formula  symmetry  theory  result
CuNb2CS2  P3m1  PBEsol+DMFT  Sommerfeld constant 3.960 mJ/(mol K²)
MnRb4Br6  R-3c  r²SCAN+U+rVV10  Cv (T = 50 K) 169 J/(mol K); Cv (T = 100 K) 239 J/(mol K); Cv (T = 200 K) 264 J/(mol K); Cv (T = 298 K) 270 J/(mol K); Cv (T = 600 K) 273 J/(mol K); Cv (T = 1000 K) 274 J/(mol K)
Pd2Ni5  Ibam  r2SCAN  ΔE_hull 113 meV atom⁻¹; cohesive energy (E_coh) 4.39 eV per atom; DOS at EF 1.08 per eV per atom; bare Sommerfeld coefficient 17.85 mJ/(mol K²); calculated density 9.87 g/cm^3
Ga4Cu3PdY2  P-4m2  r2SCAN  ΔE_hull 21 meV atom⁻¹; cohesive energy (E_coh) 4.11 eV per atom; DOS at EF 0.47 per eV per atom; bare Sommerfeld coefficient 11.2 mJ/(mol K²); calculated density 7.31 g/cm^3